Simulation summary

According to r²SCAN, cubic Na3Pt4Ge4 (space group I-43m) has a magnetic moment of 0.00 μB per formula unit.
According to r²SCAN, hexagonal Laves phase TaFe2 has a magnetic moment of 4.31 μB per formula unit.
According to HSE, HgSnS (space group Pmn21) has a magnetic moment of 0.00 μB per formula unit.
At the r²SCAN level, La2Fe2Cl (space group P63/mmc) shows a magnetic moment of 0.00 μB per formula unit.
At the r2SCAN+D3 level, Bi3FeMo2O12 (space group C2/c) (remark: D3 may have made this false; in its own antiferromagnetic order) shows a magnetic moment of 0.00 μB per formula unit.
At the r2SCAN+U level, orthorhombic VOF (space group Pnma) shows a magnetic moment of 2.00 μB per formula unit.
At the r2SCAN+rVV10 level, orthorhombic Ba2ZnP2 (space group Ibam) shows a magnetic moment of 0.00 μB per formula unit.
At the r2SCAN+rVV10 level, monoclinic RbGaSe2 (space group C2/c) shows a magnetic moment of 0.00 μB per formula unit.
According to r²SCAN, rhombohedral Li4Cu3Ni3Te2O16 (space group R32) (remark: the magnetic order is undecided) has a magnetic moment of 7.0 μB per formula unit.
At the AM05 level, tetragonal EuSe2 (space group I4/mcm) (remark: in its own antiferromagnetic order) shows a magnetic moment of 0.00 μB per formula unit.
According to r²SCAN, TiPd5Au2 (space group P4/mmm) has a magnetic moment of 0.00 μB per formula unit.
According to r2SCAN+U, Sr2PbO4-type Mn2GeO4 has a magnetic moment of 0.00 μB per formula unit.
At the AM05 level, tetragonal RhAg5 (space group P4/mmm) (remark: another spin order may be lower) shows a magnetic moment of 0.52 μB per formula unit.
According to PBEsol+SOC, rhombohedral La2CrCoO6 (space group R-3) has a magnetic moment of 3.00 μB per formula unit.
According to r2SCAN+rVV10, tetragonal Ag2MgSiSe4 (space group I-4) has a magnetic moment of 0.00 μB per formula unit.
At the r²SCAN level, CoAuNi (space group I4mm) (remark: another spin order may be lower) shows a magnetic moment of 2.6 μB per formula unit.